First-principles data

Formula  Symmetry  Method  Result
Ba2BiMgSb  Cmc21  r²SCAN+rVV10  average partial charge on barium by Bader partitioning 1.28 e; average partial charge on magnesium by Bader partitioning 1.46 e; average partial charge on bismuth by Bader partitioning -2.01 e; average partial charge on antimony by Bader partitioning -2.01 e
CCa2Ru2Si2  C2/m  r2SCAN  average partial charge on calcium by Bader partitioning 1.40 e; average partial charge on ruthenium by Bader partitioning -0.70 e; average partial charge on silicon by Bader partitioning -0.18 e; average partial charge on carbon by Bader partitioning -1.05 e
C16H14O2S  P-1  r²SCAN+rVV10  average partial charge on carbon by Bader partitioning 0.02 e; average partial charge on hydrogen by Bader partitioning 0.06 e; average partial charge on oxygen by Bader partitioning -1.25 e; average partial charge on sulfur by Bader partitioning 1.39 e
C10H10ClFN2OS  P-1  r²SCAN+rVV10  average partial charge on fluorine by Bader partitioning -0.69 e
Cl12Mn5Pb  C2/m  r²SCAN+U+rVV10  average partial charge on lead by Bader partitioning 1.31 e; average partial charge on manganese by Bader partitioning 1.45 e; average partial charge on chlorine by Bader partitioning -0.71 e
PdP2O7  P21/c  r2SCAN  average partial charge on palladium by Bader partitioning 1.70 e; average partial charge on phosphorus by Bader partitioning 3.87 e; average partial charge on oxygen by Bader partitioning -1.35 e
YZr4N6  Cmcm  r2SCAN  average partial charge on yttrium by Bader partitioning 2.03 e; average partial charge on zirconium by Bader partitioning 2.24 e; average partial charge on nitrogen by Bader partitioning -1.83 e
Cu3MoS4  P-43m  r2SCAN  average partial charge on copper by Bader partitioning 0.53 e; average partial charge on molybdenum by Bader partitioning 1.29 e; average partial charge on sulfur by Bader partitioning -0.72 e
Ba2Cd  I4/mmm  r²SCAN+rVV10  average partial charge on barium by Bader partitioning 0.77 e; average partial charge on cadmium by Bader partitioning -1.55 e
Hf2Ni3Al  P63/mmc  r2SCAN  average partial charge on hafnium by Bader partitioning 1.37 e; average partial charge on nickel by Bader partitioning -1.32 e; average partial charge on aluminum by Bader partitioning 1.24 e
Mo3Al4Ge2  C2  r2SCAN  average partial charge on molybdenum by Bader partitioning -1.02 e; average partial charge on aluminum by Bader partitioning 1.23 e; average partial charge on germanium by Bader partitioning -0.94 e
C3Ta2Ti4Zn3  C2/c  r2SCAN  average partial charge on titanium by Bader partitioning 1.50 e; average partial charge on tantalum by Bader partitioning 1.30 e; average partial charge on zinc by Bader partitioning -0.79 e; average partial charge on carbon by Bader partitioning -2.07 e
beta-silver tetraiodomercurate  -  r²SCAN+rVV10  average partial charge on silver by Bader partitioning 0.33 e; average partial charge on mercury by Bader partitioning 0.44 e; average partial charge on iodine by Bader partitioning -0.27 e
Sc2PTe  P63/mmc  r2SCAN  average partial charge on scandium by Bader partitioning 1.63 e; average partial charge on phosphorus by Bader partitioning -1.96 e; average partial charge on tellurium by Bader partitioning -1.30 e
I2PaSe2  C2/m  r²SCAN+rVV10  average partial charge on protactinium by Bader partitioning 2.01 e; average partial charge on selenium by Bader partitioning -0.46 e; average partial charge on iodine by Bader partitioning -0.54 e
CaBiMgO4  Imma  r2SCAN  average partial charge on calcium by Bader partitioning 1.58 e; average partial charge on bismuth by Bader partitioning 2.15 e; average partial charge on magnesium by Bader partitioning 1.76 e; average partial charge on oxygen by Bader partitioning -1.37 e
OPPaTc  P4/nmm  r2SCAN  average partial charge on protactinium by Bader partitioning 2.27 e; average partial charge on technetium by Bader partitioning -0.04 e; average partial charge on phosphorus by Bader partitioning -0.91 e; average partial charge on oxygen by Bader partitioning -1.33 e
HfMo5V4  P4/mmm  r2SCAN  average partial charge on hafnium by Bader partitioning 0.98 e; average partial charge on vanadium by Bader partitioning 0.64 e; average partial charge on molybdenum by Bader partitioning -0.71 e
AlCoFeMn  F-43m  r2SCAN  average partial charge on manganese by Bader partitioning 0.40 e; average partial charge on iron by Bader partitioning -1.08 e; average partial charge on cobalt by Bader partitioning -1.07 e; average partial charge on aluminum by Bader partitioning 1.75 e
Sn3PS4Cl3  R3  r²SCAN+rVV10  average partial charge on tin by Bader partitioning 1.23 e; average partial charge on phosphorus by Bader partitioning 1.62 e; average partial charge on sulfur by Bader partitioning -0.82 e; average partial charge on chlorine by Bader partitioning -0.67 e
Ga9Ni2Sr  P6/mmm  r2SCAN  average partial charge on strontium by Bader partitioning 1.39 e; average partial charge on nickel by Bader partitioning -0.64 e; average partial charge on gallium by Bader partitioning -0.01 e
C3Ga3Hf4Ta2  C2/c  r2SCAN  average partial charge on hafnium by Bader partitioning 1.67 e; average partial charge on tantalum by Bader partitioning 1.34 e; average partial charge on gallium by Bader partitioning -0.96 e; average partial charge on carbon by Bader partitioning -2.16 e
Ag2HfS6Sc2  P-31m  r2SCAN  average partial charge on silver by Bader partitioning 0.52 e; average partial charge on scandium by Bader partitioning 1.85 e; average partial charge on hafnium by Bader partitioning 2.24 e; average partial charge on sulfur by Bader partitioning -1.16 e
Cs4F2O  Pbam  r²SCAN+rVV10  average partial charge on cesium by Bader partitioning 0.81 e; average partial charge on oxygen by Bader partitioning -1.44 e; average partial charge on fluorine by Bader partitioning -0.89 e
Al4AsFe9La6  I4/mcm  r2SCAN  average partial charge on lanthanum by Bader partitioning 0.97 e; average partial charge on iron by Bader partitioning -0.55 e; average partial charge on aluminum by Bader partitioning 0.24 e; average partial charge on arsenic by Bader partitioning -1.87 e
C10H13ClN2O4  P21  r²SCAN+rVV10  average partial charge on carbon by Bader partitioning 0.26 e; average partial charge on hydrogen by Bader partitioning 0.18 e; average partial charge on oxygen by Bader partitioning -0.85 e; average partial charge on nitrogen by Bader partitioning -0.40 e; average partial charge on chlorine by Bader partitioning -0.77 e
Al2Rh3Sc  P4/mmm  r2SCAN  average partial charge on scandium by Bader partitioning 1.55 e; average partial charge on rhodium by Bader partitioning -1.83 e; average partial charge on aluminum by Bader partitioning 1.97 e
RbS8Sn4  C2/m  r²SCAN+rVV10  average partial charge on rubidium by Bader partitioning 0.87 e; average partial charge on tin by Bader partitioning 1.62 e; average partial charge on sulfur by Bader partitioning -0.92 e
ordered Zr0.5Ti1.5C  P-3m1  r2SCAN  average partial charge on zirconium by Bader partitioning 1.04 e; average partial charge on titanium by Bader partitioning 1.08 e; average partial charge on carbon by Bader partitioning -2.15 e
Co2Se4Zn  Fd-3m  r2SCAN  average partial charge on zinc by Bader partitioning 0.78 e; average partial charge on cobalt by Bader partitioning 0.64 e; average partial charge on selenium by Bader partitioning -0.51 e
Bi2IO4Tb  P4/mmm  r2SCAN  average partial charge on terbium by Bader partitioning 2.25 e; average partial charge on bismuth by Bader partitioning 1.83 e; average partial charge on oxygen by Bader partitioning -1.31 e; average partial charge on iodine by Bader partitioning -0.65 e
Ag6InZn5  Cmmm  r2SCAN  average partial charge on silver by Bader partitioning -0.29 e; average partial charge on zinc by Bader partitioning 0.28 e; average partial charge on indium by Bader partitioning 0.34 e